DFT results

formula & symmetry & theory & result \\
\hline
Pt4NiAu & P4/mmm & GGA-PBEsol & unit cell volume (Z = 1) 87.60 Å³; volume per atom 14.60 Å³ \\
L12 Ag3In & - & DFT-LDA & unit cell volume 68.68 Å³; number of atoms in the cell 4 \\
RuIrZn2 & Fm-3m & r²SCAN & cell volume (Z = 4) 216.0 Å³ \\
Co3PtPdNi7 & Fmmm & GGA-PBEsol & unit cell volume (Z = 8) 1079 Å³; volume per atom 11.24 Å³ \\
Sb4Se3Te3 & Immm & GGA-PBEsol & unit cell volume 557.3 Å³; number of formula units Z 2 \\
defect chalcopyrite CdIn2Se4 & - & r²SCAN+rVV10 & unit-cell volume (14 atoms) 400.1 Å³ \\
SrPtAgGe2 & F222 & MACE-MPA-0 (machine-learned potential) & volume of the conventional unit cell (20 atoms) 421.0 Å³; volume per atom 21.05 Å³ \\
Si2ON2 & Cmc21 & HSE06+D3 & unit cell volume 232.2 Å³; number of atoms in the cell 20 \\
Ba2ReO5 & Pnma & r²SCAN & unit cell volume 487.0 Å³; number of formula units Z 4 \\
fcc Pd & - & PET-MAD-S 1.6 (machine-learned potential) & cell volume V (4 atoms) 59.54 Å³ \\
Bi23MoAs8Se24 & Cm & r²SCAN+rVV10 & volume of the conventional unit cell (Z = 2) 3301 Å³ \\
CaNi2Si2 & I4/mmm & r²SCAN & unit-cell volume 151.1 Å³; number of atoms in the cell 10 \\